{"compound": "CsCl-type HfCo", "method": "revPBE", "volume of the unit cell [Å³]": 32.46, "number of atoms in the cell": 2, "volume per atom [Å³]": 16.23}
{"compound": "monoclinic EuB2O2F4", "space_group": "C2", "method": "DFT-r2SCAN", "volume of the unit cell [Å³]": 204.5, "number of atoms in the cell": 18, "volume per atom [Å³]": 11.36}
{"compound": "trigonal GaAl2As3", "space_group": "P3m1", "method": "PET-MAD-S 1.6 (machine-learned potential)", "volume of the unit cell [Å³]": 137.3, "number of atoms in the cell": 6}
{"compound": "tetragonal ScBAl2N4", "space_group": "P-42m", "method": "DFT-PBEsol", "volume of the unit cell (Z = 1) [Å³]": 80.29}
{"compound": "monoclinic Cu2CdGeSe3S", "space_group": "Cm", "method": "DFT-r2SCAN", "volume of the unit cell [Å³]": 355.4, "number of atoms in the cell": 16}
{"compound": "monoclinic Co2VSe4", "space_group": "Cm", "method": "DFT-r2SCAN", "volume of the unit cell [Å³]": 241.2, "number of formula units Z": 2}
{"compound": "Mg3In2Se6", "space_group": "P-3m1", "method": "DFT-r2SCAN", "volume of the unit cell (Z = 1) [Å³]": 276.8, "volume per atom [Å³]": 25.16}
{"compound": "monoclinic CsRbThBaS4", "space_group": "P2/m", "method": "mBEEF", "volume of the unit cell (Z = 1) [Å³]": 268.2}
{"compound": "orthorhombic HfZr3O8", "space_group": "C222", "method": "MACE-MPA-0 (machine-learned potential)", "volume of the unit cell [Å³]": 355.6, "number of formula units Z": 2}
{"compound": "monoclinic Li3CrPu2S6", "space_group": "C2/m", "method": "DFT-r2SCAN", "volume of the unit cell [Å³]": 475.4, "number of formula units Z": 2}
{"compound": "hexagonal InGa2As3", "space_group": "P63mc", "method": "DFT-PBEsol", "volume of the unit cell (12 atoms) [Å³]": 296.5}
{"compound": "BaSrPd4In2", "space_group": "P-6m2", "method": "DFT-r2SCAN", "volume of the unit cell (8 atoms) [Å³]": 199.3}